With DFT-LDA, we obtain for Ba2InO4 (space group I4/mmm) a cell volume V (Z = 2) of 229.1 Å³. Calculations on C54 titanium disilicide (space group Fddd, no. 70) with BLYP yield a cell volume V (Z = 8) of 360.3 Å³. With PET-OMAD-S (machine-learned potential), we obtain for NaCl-type lanthanum monosulfide a cell volume V (Z = 4) of 197.6 Å³. With SevenNet-0 (machine-learned potential), we obtain for Co8RuIr (space group P3m1, no. 156) a cell volume V of 117.8 Å³, a number of formula units Z of 1 and a volume per atom of 11.78 Å³. With r2SCAN meta-GGA, we obtain for Mn3Ga4 (space group Immm, no. 71) a cell volume V (14 atoms) of 209.9 Å³. With r2SCAN meta-GGA, we obtain for Ca2NiN2 (space group I4/mmm, no. 139) a cell volume V of 152.8 Å³ and a number of atoms in the cell of 10. Calculations on Ta6Au5C4 (space group R-3m, no. 166) with r2SCAN meta-GGA yield a cell volume V (hexagonal axes, 45 atoms) of 647.1 Å³. With DFT-LDA, we obtain for ScRhCuMg (space group F-43m, no. 216) a cell volume V (16 atoms) of 241.2 Å³. With HSEsol, we obtain for MnFeZn4 (space group P4/mmm, no. 123) (remark: doubtful) a cell volume V (6 atoms) of 82.96 Å³. With r2SCAN meta-GGA, we obtain for Ca23CeW7PoO48 (space group P-1, no. 2) a cell volume V (80 atoms) of 1049 Å³ and a volume per atom of 13.11 Å³. Calculations on Sn2Cd3Se4Te (space group Imm2) with r2SCAN meta-GGA yield a cell volume V of 667.5 Å³, a number of atoms in the cell of 20 and a volume per atom of 33.38 Å³. Calculations on nitrogen (N) (space group Immm, no. 71) with MACE-MPA-0+D3(BJ) (machine-learned potential) (remark: doubtful: it relaxed to a cell whose proportions differ from the given one's by over 8%) yield a cell volume V (4 atoms) of 92.62 Å³. With r2SCAN meta-GGA, we obtain for NdRh3C (space group Pm-3m, no. 221) a cell volume V of 74.40 Å³, a number of atoms in the cell of 5 and a volume per atom of 14.88 Å³. Calculations on La2AgCu (space group Amm2) with DFT-LDA yield a cell volume V of 196.9 Å³, a number of atoms in the cell of 8 and a volume per atom of 24.61 Å³. With HSE06 hybrid DFT, we obtain for W2Co (space group Cmcm, no. 63) a cell volume V (Z = 4) of 167.2 Å³. Calculations on Mg3La3Ir2Au (space group P-62m, no. 189) with r2SCAN meta-GGA yield a cell volume V (Z = 1) of 208.8 Å³.